First-principles data

HSE06 with spin–orbit coupling predicts that Li₂NbO₃ (C2/m, monoclinic) has an undoped electrical conductivity over relaxation time at 900 K of 0.00041 ×10¹⁸ per Ω m s.